First-principles data

With DFT (r2SCAN), we obtain for monoclinic Ag2Zn2Al in C2/c a g(EF) of 0.22 per eV per atom.